Computed values

r2SCAN+rVV10 predicts that SrScAs in P4/nmm has a total magnetic moment per atom of 0.31 μB/atom.
PET-OMat-S (machine-learned potential) gives Be3ZnSe4 in P-43m (10 GPa) a min. optical phonon freq. at Γ (imag. as negative) of 88.10 cm⁻¹.
r2SCAN with HSE06's shift predicts that amorphous Sb53Te26Se21 (at.%) (remark: a learned potential made the glass) has a RI at 1550 nm of 4.973.
r2SCAN+rVV10 gives Al2TeSCl2 in Cm a volume per atom of 27.8 Å³/atom.
r2SCAN meta-GGA gives NiAs-type IrSn a DOS within ~0.2 eV of EF of 0.374 states/eV per atom and a Fermi-surface average of vF of 8.183 10⁵ m/s.
r2SCAN meta-GGA gives Pd5HgSe in P4/mmm a density of states at the Fermi level of 0.33 per eV per atom.
r2SCAN meta-GGA predicts that SrMg5Pd2 in Immm has an occupation n_4d per Pd atom of 9.7 and a palladium 4d band centre (filled states only, Fermi level at zero) of -3.23 eV.
r2SCAN+U gives Fe2Ge3O8 in C2/m an upper limit of the phonon spectrum of 784 cm⁻¹, a DOS-weighted average phonon frequency ωav of 402 cm⁻¹, a Debye temperature from the mean lattice vibrational frequency of 770 K, a width of the widest forbidden frequency range between phonon bands of 13 cm⁻¹, an E_ZPE of 74.7 meV per atom and a specific isochoric heat capacity cv at T = 298 K of 0.512 J g⁻¹ K⁻¹.
HSE06 hybrid DFT gives a Se-on-P substitution in arsenopyrite-type RhP2 (4e site (0.34, 0.62, 0.13)) (remark: further charges may be stable) a (+/0) CTL above the VBM of 0.78 eV and a (+/0) CTL below the CBM of 0.04 eV.
r2SCAN meta-GGA predicts that Mn2FeGe5 in P-4n2 (remark: without LO-TO splitting) has an ω_max(Γ) of 330 cm⁻¹.
r2SCAN meta-GGA gives Sc6AsP5 in C2/m a Sc-3d N(EF) per eV per Sc atom of 0.12, an As-4s N(EF) per eV per As atom of 0.00, an As-4p N(EF) per eV per As atom of 0.094 and a P-3p N(EF) per eV per P atom of 0.077.
r2SCAN + spin-orbit coupling predicts that Pt2Si in P-62m (remark: The undoped crystal's own electrons and holes change the coefficient by 10 μV/K or more up to 10²¹ per cm³ at 300 K, up to 10²¹ at 600 K and up to 10²¹ at 900 K, and the second set's often at heavier doping and lower temperature too. Those values hang on the overlap, and on giving electrons and holes the same relaxation time. HSE06 gives these bands no gap) has an undoped electrical conductivity over relaxation time along the a axis at 300 K of 240 ×10¹⁸ per Ω m s, an undoped electrical conductivity over relaxation time along the a axis at 600 K of 240 ×10¹⁸ per Ω m s, an undoped electrical conductivity over relaxation time along the a axis at 900 K of 240 ×10¹⁸ per Ω m s, an intrinsic c-axis conductivity normalised by the relaxation time τ at 300 K of 360 ×10¹⁸ per Ω m s, an intrinsic c-axis conductivity normalised by the relaxation time τ at 600 K of 350 ×10¹⁸ per Ω m s and an intrinsic c-axis conductivity normalised by the relaxation time τ at 900 K of 340 ×10¹⁸ per Ω m s.
DFT-LDA predicts that VAu6Cu in P4/mmm has a DOS within ~0.4 eV of EF of 0.754 states/eV per atom and a largest atomic spin magnetic moment of 2.263 Bohr magnetons.
phonons at Γ and the response to a field (r2SCAN+rVV10) predicts that In4S3 in Cmc21 (temperature: 600, bands: hse06, carriers: holes, doping: 19) has a static dielectric constant εs (AMSET input) of 23.4 and an effective polar optical phonon energy of 23 meV.
DD-RSH-CAM predicts that interstitial In in BaIn2O4 in P21/m has a (3+/+) CTL above the VBM of 2.89 eV and a (3+/+) CTL below the CBM of 2.13 eV.
r2SCAN meta-GGA predicts that a neutral Sr-site vacancy (16-fold site) in Sr3Pd7Al2 in C2/m (supercell size: 36 atoms) has a DOS within ~0.4 eV of EF of 0.355 states/eV per atom.